DFT results

Compound  Space group  Functional  Result
BaLiB3S6  Cc  DFT (r2SCAN)  electron Frohlich coupling 3.20; electron polaron binding 95 meV; electron polaron mass 3.2 m_e; hole Frohlich coupling 3.81; hole polaron binding 113 meV; hole polaron mass 5.6 m_e
Pb2NaIO6  P2_1/c  DFT (r2SCAN)  electron Frohlich coupling 5.47; electron polaron binding 234 meV; hole Frohlich coupling 5.48; hole polaron binding 235 meV; mean longitudinal polar phonon 40 meV
Sc2Se3  P-31c  DFT (r2SCAN)  electron Frohlich coupling 1.34; electron polaron binding 49 meV; electron polaron mass 1.2 m_e; hole Frohlich coupling 0.945; hole polaron binding 34 meV; hole polaron mass 0.55 m_e
Sr2V2O7 (strontium pyrovanadate)  P-1  DFT (r2SCAN)  electron Frohlich coupling 18.0; hole Frohlich coupling 7.74; mean longitudinal polar phonon 51 meV